MgVO<sub>2</sub> in P2<sub>1</sub>/c, monoclinic by r²SCAN → largest site-resolved magnetic moment 1.81 μB, magnetization 0.00 T, lowest energy among non-FM spin configurations, referenced to FM -357 meV per magnetic atom
FeCo<sub>2</sub> in P-3m1, trigonal by r²SCAN → largest site-resolved magnetic moment 2.99 μB, magnetization 2.31 T, magnitude of the spin polarization at the Fermi level 68 %, lowest energy among non-FM spin configurations, referenced to FM 287 meV per magnetic atom
ZrTi<sub>2</sub>N<sub>2</sub> in P-3m1, trigonal by r²SCAN (remark: the magnetic order is undecided) → largest site-resolved magnetic moment 0.11 μB, magnetization 0.07 T, magnitude of the spin polarization at the Fermi level 12 %, lowest energy among non-FM spin configurations, referenced to FM 2 meV per magnetic atom
CeGaO₃ (cerium gallate) in #62 by r2SCAN+U (remark: the magnetic order is undecided) → largest site-resolved magnetic moment 0.95 μB, magnetization 0.20 T, lowest energy among non-FM spin configurations, referenced to FM 0.0 meV per magnetic atom
Ca2CoFe2N3 in C2/m by r²SCAN → largest site-resolved magnetic moment 2.68 μB, magnetization 0.00 T, lowest energy among non-FM spin configurations, referenced to FM -253 meV per magnetic atom
MnIrPt in P4mm, tetragonal by r²SCAN → largest site-resolved magnetic moment 3.89 μB, magnetization 0.00 T, magnitude of the spin polarization at the Fermi level 0.00 %, lowest energy among non-FM spin configurations, referenced to FM -191 meV per magnetic atom
Ta₁₅MnC₁₆ in Im-3m by r²SCAN → largest site-resolved magnetic moment 3.42 μB, magnetization 0.00 T, magnitude of the spin polarization at the Fermi level 0.00 %, lowest energy among non-FM spin configurations, referenced to FM -14 meV per magnetic atom
V<sub>9</sub>Si<sub>8</sub>O<sub>23</sub>F<sub>4</sub> in P-1, triclinic by r2SCAN+rVV10 → largest site-resolved magnetic moment 2.16 μB, magnetization 0.00 T, lowest energy among non-FM spin configurations, referenced to FM -254 meV per magnetic atom